Computed values

Q: What does DFT-r2SCAN give for CoGa5 in I4/mcm?
A: The d_NN(Co–Ga) is 2.31 Å and the nearest-neighbour Ga–Ga distance is 2.59 Å.

Task: estimate the rMS-RPBEl result for the (110) surface of Y8Al in I4/mmm (22.1 Å film).
Answer: calculated band gap 0.0 eV